Simulation summary

crystal, space group, case, theory, remark, result, expt.
S3 Se1 Sn2, P3m1, "neutral V_S defect (site 5 of 6), 36-site supercell", PBE0@PBE, -, theoretical widest DOS gap near the Fermi level E_F 1.771 eV; theoretical highest occupied to lowest unoccupied eigenvalue gap 1.771 eV, -
K2PtSe2, Immm, -, r²SCAN, -, static dielectric constant κ 9.0, -
RbBF4, P4/n, -, r²SCAN, -, ρ 3.32 g/cm3; energy relative to competing phases 17 meV per atom; crystal binding energy relative to isolated atoms 4.98 eV per atom, -
As1 B1 Nb2, P6_3/mmc, -, GGA-PBEsol, -, N(E) within ~0.2 eV of E_F 0.292 states/eV per atom; Hill shear modulus 132.1 GPa; E_VRH 326.3 GPa; elastic stiffness constant C11 323.5 GPa; elastic stiffness constant C12 124.0 GPa; elastic stiffness constant C13 147.4 GPa, -
Ni3 O2 Sn2, R-3m, -, GGA-PBEsol, -, mean atomic volume 14.3 Å^3/atom, -
As2 Li1 Pd2 Y1, P-3m1, -, r²SCAN, -, mean atomic volume 17.4 Å^3/atom, -
Hf2 Lu1 O8 Ta1, P2, -, r²SCAN, -, ρ 9.40 g/cm3; energy relative to competing phases 51 meV per atom; crystal binding energy relative to isolated atoms 7.59 eV per atom, -
La3Ga, Cmcm, -, GGA-PBE, -, ρ 6.23 g/cm3; energy relative to competing phases 43 meV per atom; crystal binding energy relative to isolated atoms 4.10 eV per atom; Fermi-level density of states 1.62 per eV per atom, -
InAlO3, R32, "N substituting for O (next to 2 Al and 2 In), 16.7% N", WC, -, total spin moment m_s of the cell 1 Bohr magnetons; maximum site-projected spin moment 0.262 Bohr magnetons, -
Mn2 Ta4 Zn13, P4mm, -, r²SCAN, -, ρ 9.79 g/cm3; energy relative to competing phases 107 meV per atom; crystal binding energy relative to isolated atoms 3.05 eV per atom; Fermi-level density of states 0.33 per eV per atom, -
Cl6 Er1 Lu1, C2, -, r2SCAN+rVV10, -, ρ 4.02 g/cm3; energy relative to competing phases 4 meV per atom, -
As2 Hf3 Mo3 Si1, P-62m, -, r²SCAN, -, mean atomic volume 16.6 Å^3/atom, -
C1 N2 Nb1 Ti2, I4mm, -, PET-OMAD-S (machine-learned potential), without LO-TO splitting, highest optical phonon frequency at Γ 692 cm-1, -
zinc telluride, R3m, -, PET-OMAD-S (machine-learned potential), -, Debye temperature Θ_D from the average sound velocity 221.6 K, ZnTe (F-43m): Debye temperature 223 K
Cl1 O4 Ta1, C2, -, r2SCAN+rVV10, -, ΔE_f -1.61 eV per atom, -
sodium triborate, Cm, -, r2SCAN+rVV10, -, ρ 1.93 g/cm3; crystal binding energy relative to isolated atoms 6.35 eV per atom, "(Na2O)0.25(B2O3)0.75 (alloy, amorphous): density 2.266 g/cm³ (annealed glass, batch composition, Archimedes in kerosene)"
O4 Rb4 Sn1, P-1, -, GGA-PBE, -, theoretical minimum direct energy gap 2.25 eV, -
L12 Pt3Cu, Pm-3m, -, GGA-PBE, -, mean atomic volume 14.8 Å^3/atom, -
B2 potassium bromide, -, -, GW (G₀W₀@PBE), -, theoretical E_g (direct) 6.716 eV, "KBr (rock-salt, Fm-3m): band gap 7.5 eV (approximate)"
SrCuN, P42/mmc, temperature: 300, a constant relaxation time in r2SCAN with spin-orbit coupling, -, Seebeck coefficient S at 300 K and zero doping -16 μV K⁻¹, -
Al1 In2 N4 Sc1, R3m, -, GGA-PBEsol, doubtful, hole eff. mass (directional harmonic avg.) 0.604 m_e, -
RbSnI2Cl, Pnma, -, DD-r2SCANH with spin-orbit coupling, -, theoretical energy band gap 1.76 eV, -
Ca1 Ce1 Ir3 Li1, R3m, -, r²SCAN, -, ρ 12.11 g/cm3; energy relative to competing phases 60 meV per atom; crystal binding energy relative to isolated atoms 5.37 eV per atom; Fermi-level density of states 0.68 per eV per atom, -
MgIn5, P-62m, "(10-10) surface, 15.1 Å film", AM05, "doubtful: the k-mesh, or the interpolation on it, may be too coarse", N(E) within ~0.2 eV of E_F 0.430 states/eV per atom, -